Computed values

Within PET-OMAD-S (machine-learned potential), Hg$_{2}$PbMgS$_{4}$ (I$\bar{4}$2m, #121) is found to have a volume of the unit cell (Z = 2) of 424.7 Å³ and a volume per atom of 26.54 Å³.
RuLuCsH$_{6}$ (F$\bar{4}$3m, #216) was studied in r2SCAN+D3(BJ)-ATM, where its volume of the unit cell equals 443.4 Å³ and its number of formula units Z equals 4.
Ge2Si3C5 (R3m) was studied in optB88-vdW, where its volume of the unit cell (hexagonal axes, 30 atoms) equals 370.4 Å³.
Cd$_{4}$RbP$_{2}$As (P4/mmm, #123) was studied in LDA, where its volume of the unit cell (8 atoms) equals 194.5 Å³.
ZrLa$_{2}$CaO$_{6}$ (R$\bar{3}$, #148) was studied in MS2, where its volume of the unit cell (hexagonal axes) equals 442.5 Å³ and its number of formula units Z equals 3.
Within r2SCAN, Al$_{12}$In$_{4}$Mg$_{13}$ (I$\bar{4}$3m, #217) is found to have a volume of the unit cell (58 atoms) of 1171 Å³.
NbLaSe$_{2}$Br$_{5}$ (F222, #22) was studied in r2SCAN+D4, where its volume of the unit cell (72 atoms) equals 2468 Å³.
Bi$_{2}$Ca$_{3}$Sr$_{2}$O$_{2}$ (P$\bar{4}$m2, #115) was studied in PBEsol, where its volume of the unit cell equals 230.1 Å³ and its number of atoms in the cell equals 9.
Within PBEsol, CuPd$_{5}$ (P4/mmm, #123) is found to have a volume of the unit cell (Z = 1) of 84.14 Å³.
Within r2SCAN+rVV10, LaIn14As (P4/mmm) is found to have a volume of the unit cell (80 atoms) of 2093 Å³ and a volume per atom of 26.16 Å³.
Within r2SCAN+U, Ca5MgFe4(CO2)2(CO3)12 (P1) is found to have a volume of the unit cell of 748.2 Å³, a number of atoms in the cell of 64 and a volume per atom of 11.69 Å³.
Within HSE06, Sb$_{2}$O$_{6}$Se (C2/c, #15) is found to have a volume of the unit cell (36 atoms) of 593.3 Å³.
Within PET-OMAD-S+D3(BJ) (machine-learned potential), CO2 (Ima2) is found to have a volume of the unit cell of 219.8 Å³ and a number of formula units Z of 8.
PdCd4 (Im-3m) was studied in r2SCAN, where its volume of the unit cell (10 atoms) equals 240.2 Å³.
Within PET-OMat-S (machine-learned potential), InBiS$_{2}$ (R3m, #160) is found to have a volume of the unit cell (hexagonal axes) of 331.9 Å³, a number of atoms in the cell of 12 and a volume per atom of 27.66 Å³.
Within r2SCAN, Ca2LaInSe4 (P2/m) is found to have a volume of the unit cell (8 atoms) of 229.1 Å³ and a volume per atom of 28.64 Å³.